Compound & Space group & Method & Result \\
\hline
hexagonal Hf$_6$PdTe$_2$ & #189 & DFT-r2SCAN & Te 5p orbital occupancy per atom 4.1; occupied Te 5p band centre relative to E$_F$ -5.57 eV \\
Ba2OBrF & P3m1 & r2SCAN+rVV10 & energy separation between the two highest valence bands 0.04 eV \\
orthorhombic LaMg$_2$InSn & #63 & DFT-r2SCAN & Sn-site V$_{zz}$ 17.9 ×10²¹ V/m²; η of the EFG at Sn 0.40 \\
orthorhombic LiCaBi & #62 & r2SCAN shifted to the HSE06 gap with spin–orbit coupling & calculated absorption onset energy minus bandgap 0.65 eV; direct optical absorption onset E$_{onset}$ at 10 μm⁻¹ 1.80 eV; 589 nm absorption coefficient due to k-conserving transitions 19 per μm; ideal solar cell efficiency for a 0.5 μm thick absorber with direct absorption only 10.4 % \\
tetragonal Ba$_5$Pb$_3$ & #140 & DFT-r2SCAN & average Bader volume of Ba 36.3 Å^3; average Bader volume of Pb 60.5 Å^3 \\
tetragonal Ta$_4$Nb & #87 & DFT-r2SCAN & Ta 5d orbital occupancy per atom 4.0; occupied Ta 5d band centre relative to E$_F$ -1.70 eV; Nb 4d orbital occupancy per atom 4.4; occupied Nb 4d band centre relative to E$_F$ -1.68 eV \\
Sr2F5 & Ibam & DFT-r2SCAN & F–F nearest-neighbor distance 2.34 Å; d$_{NN}$(Sr–F) 2.46 Å \\
triclinic Fe$_{10}$OF$_{19}$ & #1 & r2SCAN+U & magnetic moment at the O site 0.23 μB \\
orthorhombic BaLaGa$_3$O$_7$ & #35 & DFT-HSE06 & ΔH$_f$ -2.54 eV atom⁻¹ \\
orthorhombic SnGeO$_4$ & #65 & DFT-r2SCAN & Sn-site V$_{zz}$ -2.91 ×10²¹ V/m²; η of the EFG at Sn 0.51; Ge-site V$_{zz}$ 4.19 ×10²¹ V/m²; η of the EFG at Ge 0.16; magnitude of the Ge quadrupole coupling constant 19.8 MHz; highest pure quadrupole resonance frequency of germanium 3.30 MHz \\
Sr6P3N & R-3 & r2SCAN+rVV10 & basal-plane hole effective mass 5.2 m0; m$_h$* (∥ c) 12 m0 \\
monoclinic La$_8$Zn$_2$Ga & #12 & DFT-r2SCAN & absorption cross section per unit volume of a small sphere in water from 400 to 700 nm 15 μm²/μm³; absorption cross section per unit volume of a small sphere in water from 700 to 1350 nm 3.6 μm²/μm³ \\